First-principles data

RbTlUBr6 (#163) was studied in r²SCAN+U, where its mean Bader charge (Rb) equals 0.88 e, its mean Bader charge (Tl) equals 0.72 e, its mean Bader charge (U) equals 2.27 e and its mean Bader charge (Br) equals -0.64 e.
Ba3Pt8Cu (#160) was studied in r2SCAN, where its mean Bader basin volume (Ba) equals 21.3 Å³, its mean Bader basin volume (Pt) equals 20.5 Å³ and its mean Bader basin volume (Cu) equals 15.4 Å³.